Task: estimate the DFT (r2SCAN) result for cadmium orthovanadate in P-1.
Answer: magnetic moment per formula unit 0.00 μB

Q: What does MS-PBEl give for MnSnS4 in P2/m (remark: other calculations of this phase find no net moment)?
A: The total magnetic moment is 2.98 μB/formula unit.

Q: What does DFT (r2SCAN) give for FeO2I in C2/m?
A: The magnetic moment is 0.00 μB per formula unit.

Q: What does DFT (r2SCAN) give for Ca3LaGaSb4 in Pmn21?
A: The magnetic moment is 0.00 μB per formula unit.

Task: estimate the r2SCAN+D4 result for Au4Bi2Sb3 in P63/mmc.
Answer: net moment 0.00 μB/formula unit

Task: estimate the WC result for Co3Pt2Pd3 in P4mm (remark: another spin order may be lower).
Answer: net magnetic moment per formula unit 7.02 μB

Task: estimate the revTPSS result for Heusler Co2TiAl in Fm-3m.
Answer: magnetic moment 1.0 μB/formula unit

Task: estimate the BLYP result for Co3Cu in C2/m (remark: another spin order may be lower).
Answer: net magnetic moment 4.93 μB per formula unit

Q: What does DFT (r2SCAN) give for Sc4IrBi in P21/m?
A: The total spin moment per formula unit is 1.16 μB.

Q: What does DFT (r2SCAN) give for pyrochlore lanthanum dititanate?
A: The magnetic moment per formula unit is 0.00 μB.

Task: estimate the r2SCAN+U result for Y4Cu2O7 in C2/m.
Answer: total spin moment 0.00 μB per formula unit

Task: estimate the DFT (r2SCAN) result for ScRhCu3Zn in R3m.
Answer: magnetic moment 0.00 μB per formula unit

Q: What does rev-vdW-DF2 give for Te2Se in P63mc?
A: The magnetic moment is 0.00 μB/formula unit.

Task: estimate the DFT (r2SCAN) result for Sr3BiCrO3 in P63/m.
Answer: net magnetic moment per formula unit 0.00 μB

Q: What does DFT (r2SCAN) give for V2W2O11 in Amm2?
A: The magnetic moment is 0.00 μB per formula unit.

Q: What does r2SCAN+rVV10 give for CaPb2MgTe2O12 in Cmm2?
A: The total magnetic moment per formula unit is 0.00 μB.

Q: What does DFT (PBEsol) give for VNbO4 in P21/c (remark: other calculations of this phase find no net moment)?
A: The net moment is 1.99 μB per formula unit.

Task: estimate the DFT (r2SCAN) result for BaIr2B2 in I4/mmm.
Answer: magnetic moment 0.00 μB/formula unit

Q: What does r2SCAN+rVV10 give for Pt6Ir4AlCo in Amm2 (remark: not the ground state)?
A: The magnetic moment per formula unit is 5.40 μB.

Task: estimate the DFT (r2SCAN) result for Na3Li6Ba2Mg2 in P6/mmm.
Answer: net magnetic moment 0.00 μB/formula unit

Q: What does vdW-DF-cx give for NbSeCl in P-3m1?
A: The magnetic moment per formula unit is 0.00 μB.

Task: estimate the DFT (r2SCAN) result for ZnV2Se4 in I41/amd.
Answer: magnetic moment per formula unit 4.00 μB

Task: estimate the DFT (r2SCAN) result for UFeGa in P-62m.
Answer: net magnetic moment per formula unit 0.60 μB

Task: estimate the DFT (PBEsol) result for Cr5B4 in P42/mmc.
Answer: net moment 0.00 μB/formula unit

Task: estimate the r2SCAN+rVV10 result for AgInGe2As4 in I-4.
Answer: total magnetic moment 0.00 μB/formula unit

Task: estimate the DFT (r2SCAN) result for Fe4Ni5 in P4/mmm.
Answer: total spin moment per formula unit 15.19 μB

Task: estimate the DFT (r2SCAN) result for TiTaPd6 in P63/mmc.
Answer: magnetic moment per formula unit 0.00 μB

Task: estimate the DFT (PBEsol) result for Ti2BS in R-3m.
Answer: magnetic moment 0.00 μB/formula unit

Task: estimate the DFT (r2SCAN) result for LiYV3O8 in P3m1 (remark: another spin order may be lower).
Answer: net magnetic moment 3.00 μB/formula unit

Task: estimate the DFT (r2SCAN) result for RbLaHf2O6 in P4/nbm.
Answer: magnetic moment 0.00 μB/formula unit

Q: What does r2SCAN+rVV10 give for Na2PdP2S6 in C2/m?
A: The net moment is 0.00 μB per formula unit.

Q: What does vdW-DF-cx give for Mg2Mn3AlTe8 in R-3m (remark: another spin order may be lower)?
A: The net moment per formula unit is 11.63 μB.